{"compound": "PtRh6Mn", "space_group": "P4/mmm", "method": "DFT-r2SCAN", "E_form [eV/atom]": -0.1}